Calculated properties

We ran PET-OMAD-S (machine-learned potential) on Ta4WTi2C7 (space group Cm) and found that its unit cell volume (Z = 2) is 295.5 Å³.

We ran DFT (PBEsol) on CaMg2AsBi (space group P3m1) and found that its unit cell volume (5 atoms) is 130.5 Å³.

We ran DFT-LDA on GST-124 (space group I-4m2) and found that its unit cell volume is 427.8 Å³ and its number of formula units Z is 2.

When NaCdCrF5 (space group Pmmm) is calculated with r²SCAN+U, the unit cell volume (8 atoms) is 144.4 Å³.

We ran MACE-MPA-0 (machine-learned potential) on ordered FeSe0.5Te0.5 (space group P-6m2) and found that its unit cell volume (4 atoms) is 69.60 Å³.

When MnNi (space group R-3m) is calculated with DFT (PBEsol) (remark: doubtful), the unit cell volume (hexagonal axes) is 62.15 Å³, the number of atoms in the cell is 6 and the volume per atom is 10.36 Å³.

When NaScS2 (space group P63/mmc) is calculated with DFT-LDA, the unit cell volume is 152.5 Å³, the number of formula units Z is 2 and the volume per atom is 19.06 Å³.

We ran DFT (r2SCAN) on La2Zn5Al3 (space group Ibam) and found that its unit cell volume (Z = 4) is 792.4 Å³ and its volume per atom is 19.81 Å³.

We ran MACE-MPA-0 (machine-learned potential) on AuCuPb4Sn4 (space group C2) and found that its unit cell volume (20 atoms) is 547.0 Å³.

We ran PET-OMAD-S (machine-learned potential) on TiTa2NbC4 (space group P4mm) and found that its unit cell volume is 85.83 Å³ and its number of atoms in the cell is 8.

When K3Er3ZrSe8 (space group R-3m) is calculated with r²SCAN+rVV10, the unit cell volume (hexagonal axes) is 1306 Å³, the number of formula units Z is 3 and the volume per atom is 29.02 Å³.

We ran PBEsol+D3 on half-Heusler LiMgBi and found that its unit cell volume is 299.5 Å³, its number of atoms in the cell is 12 and its volume per atom is 24.96 Å³.